Computed values

Compound & Functional & Remark & Result \\
\hline
Ga2AsP(001) [zincblende (100)] on top of GaAs(100), fit 2 & r2SCAN+rVV10 with dielectric-dependent hybrid r2SCAN band edges & not checked against measurements & valence offset (film less substrate) -0.18 eV; conduction offset (film less substrate) 0.32 eV \\
Th3N4(0001) on top of Ta3N5(001) & r2SCAN+rVV10 with HSE06 band edges & - & valence offset (film less substrate) 0.939 eV; conduction offset (film less substrate) 0.939 eV \\
HfSe3(001) on top of Bi2Te3(0001) & r2SCAN+rVV10 with HSE06 band edges & - & valence offset (film less substrate) -0.419 eV; conduction offset (film less substrate) 0.146 eV \\
CaAgAs(0001) on top of Sr2PdO3(001) & r2SCAN+rVV10 with HSE06 band edges & - & valence offset (film less substrate) 2.04 eV \\